GGA-PBEsol gives Li2AgAl [Fm-3m] a conventional cell volume of 239.1 Å³, a number of formula units Z of 4 and a volume per atom of 14.94 Å³.
PET-MAD-S 1.6+D3(BJ) (machine-learned potential) predicts that AlBNSb [P-6m2] has a conventional cell volume (4 atoms) of 67.81 Å³ and a volume per atom of 16.95 Å³.
DFT-LDA predicts that Ge3 S1 Se3 Sn1 [Pm] has a conventional cell volume of 174.1 Å³ and a number of formula units Z of 1.
PET-OMat-S (machine-learned potential) predicts that K2NaI3 [Immm] has a conventional cell volume of 510.3 Å³ and a number of formula units Z of 2.